Calculated properties

We ran GGA-PBE on In in R-3m (remark: doubtful: it relaxed to a cell whose proportions differ from the given one's by over 8%) and found that its unit cell volume (hexagonal axes, 3 atoms) is 83.44 Å³ and its volume per atom is 27.81 Å³.
When α-ZrI₂ is calculated with r²SCAN+rVV10, the unit cell volume is 385.9 Å³, the number of formula units Z is 4 and the volume per atom is 32.16 Å³.
When hexagonal La₂O₃ in P-3m1 is calculated with LDA, the unit cell volume (5 atoms) is 79.06 Å³.
We ran MACE-MPA-0 (machine-learned potential) on MoZrSi in Pnma and found that its unit cell volume is 203.8 Å³ and its number of atoms in the cell is 12.
When Ca₂TeI₂ in P-3m1 is calculated with r²SCAN+rVV10, the unit cell volume is 185.2 Å³, the number of atoms in the cell is 5 and the volume per atom is 37.04 Å³.
When Na₅P₃S₁₀ in C2 is calculated with r²SCAN+rVV10, the volume of the unit cell (Z = 2) is 841.0 Å³ and the volume per atom is 23.36 Å³.
When Pb₂Zn₂SSe₃ in P3m1 is calculated with MACE-MPA-0 (machine-learned potential), the unit cell volume (8 atoms) is 239.5 Å³.
We ran LDA on SnRbCsIBr₅ in Imm2 and found that its unit cell volume (18 atoms) is 601.4 Å³.
When Sn₂GeTeSe₃ in Cm is calculated with PET-OMAD-S (machine-learned potential), the unit-cell volume (Z = 2) is 365.0 Å³ and the volume per atom is 26.07 Å³.
When Ir₆VNb in P-6m2 is calculated with AM05, the volume of the conventional unit cell (Z = 1) is 112.9 Å³ and the volume per atom is 14.11 Å³.
When SnSi₂C₃ in I-4m2 is calculated with MACE-MPA-0+D3(BJ) (machine-learned potential), the unit cell volume is 143.9 Å³ and the number of atoms in the cell is 12.
When Zn₂Cd₂MgS₅ in Imm2 is calculated with HSE, the unit cell volume is 452.2 Å³ and the number of atoms in the cell is 20.
We ran r²SCAN on YMg₂CP in P4mm and found that its cell volume (5 atoms) is 91.51 Å³.
When ZrAuAl in P-6m2 is calculated with r²SCAN, the conventional cell volume (3 atoms) is 55.38 Å³.
When Nb₃Se₄ in P6₃/m is calculated with r²SCAN, the unit cell volume is 308.3 Å³ and the number of atoms in the cell is 14.
When Al₃CuCa₃ in C2/m is calculated with r²SCAN, the cell volume V (Z = 4) is 690.5 Å³.
We ran r²SCAN on Mg4In2AsPN8 in Pm and found that its volume of the unit cell is 197.1 Å³ and its number of atoms in the cell is 16.
We ran GGA-PBEsol on HgAuCu4Sb2S8 in Amm2 and found that its cell volume V is 669.4 Å³ and its number of atoms in the cell is 32.
We ran r²SCAN-L on AlB2-type TaB₂ in P6/mmm and found that its cell volume V (3 atoms) is 27.53 Å³.
When Sc2RuAu in P4/mmm is calculated with r²SCAN, the conventional cell volume (4 atoms) is 70.72 Å³ and the volume per atom is 17.68 Å³.
When TcReCl₈ in Pc is calculated with r²SCAN+rVV10, the unit cell volume is 476.4 Å³ and the number of formula units Z is 2.
When ThNi2 in P6/mmm is calculated with r²SCAN, the unit cell volume is 54.33 Å³ and the number of formula units Z is 1.
When Hf2ZrTiO8 in I-4 is calculated with PBE+U, the volume of the conventional unit cell (24 atoms) is 270.3 Å³.
When Mg2CuGeO4 in Cm is calculated with SevenNet-0 (machine-learned potential), the cell volume V is 170.5 Å³ and the number of formula units Z is 2.
When AlBN₂ in P3m1 is calculated with r²SCAN, the unit cell volume (Z = 3) is 98.30 Å³ and the volume per atom is 8.192 Å³.
We ran r²SCAN+rVV10 on C8H8N2S2 in P21/c and found that its cell volume (Z = 4) is 844.8 Å³.
When Al₂InBP₄ in Pm is calculated with GFN1-xTB (tight binding), the volume of the conventional unit cell is 321.4 Å³ and the number of atoms in the cell is 16.
When hcp La in P63/mmc is calculated with MACE-MPA-0 (machine-learned potential), the cell volume is 74.76 Å³, the number of atoms in the cell is 2 and the volume per atom is 37.38 Å³.
We ran PET-OMat-S+D3(BJ) (machine-learned potential) on Ba₈As₄SeS in F-43m and found that its unit-cell volume (56 atoms) is 2480 Å³ and its volume per atom is 44.29 Å³.
When In3Ga3P2SbAs3 in P1 is calculated with r²SCAN, the volume of the unit cell (Z = 1) is 307.1 Å³.
When NaCuS in P-6m2 is calculated with GGA-PBEsol, the conventional cell volume is 53.48 Å³ and the number of formula units Z is 1.
We ran GGA-PBEsol on TiGa₄O₈ in C2/m and found that its cell volume (Z = 2) is 291.8 Å³.